Calculated properties

Formula & Space group & Functional & Remark & Result \\
\hline
PbGeS$_{2}$ & Pmc2$_{1}$, orthorhombic & r2SCAN+rVV10 & - & volume of the conventional unit cell (8 atoms) 185.3 Å³ \\
MgInCl$_{3}$ & Pm$\bar{3}$m, cubic & TPSS & - & volume of the conventional unit cell 123.3 Å³; number of atoms in the cell 5; volume per atom 24.67 Å³ \\
WRu2Ir & Ama2 & r2SCAN & - & volume of the conventional unit cell (Z = 4) 226.4 Å³; volume per atom 14.15 Å³ \\
Cd$_{2}$Zn$_{2}$S$_{3}$Se & P3m1, trigonal & r2SCAN+rVV10 & - & volume of the conventional unit cell (16 atoms) 365.7 Å³; volume per atom 22.86 Å³ \\
AlB2-type titanium diboride & P6/mmm, hexagonal & r2SCAN & - & volume of the conventional unit cell (3 atoms) 25.62 Å³ \\
Ba$_{3}$CaMg & Cmcm, orthorhombic & r2SCAN+SOC & - & volume of the conventional unit cell 1033 Å³; number of formula units Z 4 \\
ZrNbN$_{2}$ & Pmma, orthorhombic & r2SCAN & - & volume of the conventional unit cell 90.69 Å³; number of formula units Z 2 \\
Y$_{3}$Fe$_{2}$Mo$_{2}$O$_{13}$ & P1, triclinic & r2SCAN+U & - & volume of the conventional unit cell (Z = 2) 511.2 Å³ \\
Rb$_{2}$AgHg$_{2}$Cl$_{8}$ & C2/m, monoclinic & r2SCAN+rVV10 & - & volume of the conventional unit cell (26 atoms) 708.0 Å³ \\
cuprite cuprous oxide & - & PBEsol & - & volume of the conventional unit cell (6 atoms) 75.78 Å³ \\
RuNiSi$_{2}$ & Pmn2$_{1}$, orthorhombic & PET-OMat-S (machine-learned potential) & - & volume of the conventional unit cell (8 atoms) 103.8 Å³; volume per atom 12.98 Å³ \\
MgRhN & P42/mmc & PBEsol & - & volume of the conventional unit cell 78.96 Å³; number of atoms in the cell 6 \\
LiTaSiO5 & P21/c & r2SCAN & - & volume of the conventional unit cell 382.1 Å³; number of formula units Z 4 \\
LiO$_{2}$Cl & P4$_{2}$/ncm, tetragonal & rev-vdW-DF2 & - & volume of the conventional unit cell (Z = 4) 224.5 Å³; volume per atom 14.03 Å³ \\
Cs$_{3}$Mo$_{2}$Br$_{9}$ & R3m, rhombohedral & r2SCAN+rVV10 & - & volume of the conventional unit cell (hexagonal axes, Z = 3) 1370 Å³ \\
LiCaBi & Pnma & r2SCAN & - & volume of the conventional unit cell 312.4 Å³; number of formula units Z 4; volume per atom 26.03 Å³ \\
Y$_{2}$PdTe & R$\bar{3}$m, rhombohedral & r2SCAN+rVV10 & - & volume of the conventional unit cell (hexagonal axes, Z = 3) 320.8 Å³ \\
PAs & R3m & PBEsol & doubtful: it relaxed to a cell whose proportions differ from the given one's by over 8% & volume of the conventional unit cell (hexagonal axes) 109.8 Å³; number of formula units Z 3; volume per atom 18.29 Å³ \\
ScFe$_{6}$Co$_{6}$ & C2/m, monoclinic & r2SCAN & - & volume of the conventional unit cell 312.3 Å³; number of atoms in the cell 26 \\
ZrNbSi2 & Pmmm & LDA & - & volume of the conventional unit cell (4 atoms) 64.83 Å³ \\
Ba4Ru3O10 & Cmce & r2SCAN+rVV10 & - & volume of the conventional unit cell 990.8 Å³; number of atoms in the cell 68; volume per atom 14.57 Å³ \\
RbNa$_{2}$Tl$_{4}$I$_{7}$ & I4/mmm, tetragonal & HSE06 & - & volume of the conventional unit cell 1212 Å³; number of formula units Z 2; volume per atom 43.29 Å³ \\
lithium tantalate & Pnma, orthorhombic & PBEsol & - & volume of the conventional unit cell (Z = 4) 203.2 Å³ \\
SrCuZnGe$_{2}$ & I$\bar{4}$m2, tetragonal & PBEsol & - & volume of the conventional unit cell (10 atoms) 186.8 Å³ \\
Sb$_{4}$Te$_{3}$ & R$\bar{3}$m, rhombohedral & r2SCAN+rVV10 & - & volume of the conventional unit cell (hexagonal axes, Z = 3) 676.0 Å³ \\
AuCdIn8 & C222 & PET-OMAD-S (machine-learned potential) & - & volume of the conventional unit cell (Z = 2) 500.4 Å³; volume per atom 25.02 Å³ \\
LaRh & P6$_{3}$/mmc, hexagonal & r2SCAN & - & volume of the conventional unit cell 99.04 Å³; number of atoms in the cell 4 \\
Zn$_{2}$SnSiO$_{6}$ & R3, rhombohedral & PET-MAD-S 1.6 (machine-learned potential) & - & volume of the conventional unit cell (hexagonal axes) 304.0 Å³; number of formula units Z 3 \\
CuAgZn4Al2Se8 & Cm & PET-OMat-S+D3(BJ) (machine-learned potential) & - & volume of the conventional unit cell (32 atoms) 731.0 Å³ \\
NiFeS$_{2}$ & Pccm, orthorhombic & r2SCAN+rVV10 & - & volume of the conventional unit cell (Z = 2) 134.4 Å³; volume per atom 16.80 Å³ \\
TlBa$_{2}$Ta$_{3}$O$_{10}$ & P4/mmm, tetragonal & r2SCAN+rVV10 & - & volume of the conventional unit cell (Z = 1) 241.1 Å³ \\
boron arsenate & Cc, monoclinic & r2SCAN+rVV10 & - & volume of the conventional unit cell 276.2 Å³; number of atoms in the cell 24; volume per atom 11.51 Å³ \\